When Ni3Pu (R-3m) is measured, a = 5, c = 24.35 Å (Ni3Pu type). When Ni3Pu (R-3m) is calculated with DFT-PBEsol, the a-axis lattice constant is 4.856 Å and the lattice constant c is 23.90 Å.
When a substitutional silver impurity at the copper site in MnCuBr6 (C2/m) (1 in every 4 substituted) is calculated with rVV10, the a-axis lattice constant is 6.428 Å, the b-axis lattice constant is 10.88 Å, the lattice constant c is 6.344 Å, the average distance from the dopant site to its 4 nearest neighbors is 2.728 Å and the relative variation of the volume per atom is 2.581 %.